First-principles data

- SrSn2Te3 (space group P-3m1): LDA unit cell volume (6 atoms) 192.4 Å³
- FePt2Au3 (space group Cm): PBEsol unit cell volume (Z = 2) 186.6 Å³
- FrRbK2Br2Cl2 (space group P2/m): HSE06 unit cell volume (Z = 1) 315.4 Å³
- MnCo4Ni3 (space group P-4m2): PET-OMat-S (machine-learned potential) unit cell volume (8 atoms) 88.56 Å³
- SnGeSe3 (space group R-3): MACE-MPA-0 (machine-learned potential) unit cell volume (hexagonal axes) 790.5 Å³, number of formula units Z 6
- zincblende aluminum phosphide: SCAN unit cell volume 163.5 Å³, number of formula units Z 4
- BaZrRhAl (space group F-43m): r2SCAN unit cell volume 334.8 Å³, number of atoms in the cell 16, volume per atom 20.93 Å³
- Sr2CrOsO6 (space group C2/m): r2SCAN+U unit cell volume 737.4 Å³, number of formula units Z 6, volume per atom 12.29 Å³
- Hf2NbFe (space group P-3m1): r2SCAN unit cell volume (76 atoms) 1384 Å³, volume per atom 18.21 Å³
- wurtzite cadmium oxide (space group P63mc): r2SCAN unit cell volume (Z = 2) 65.00 Å³
- Pt5PdTe9S3 (space group Cm): r2SCAN+D3(BJ) unit cell volume 872.9 Å³, number of formula units Z 2
- TaNbP2 (space group Pc): PBEsol unit cell volume 124.0 Å³, number of formula units Z 2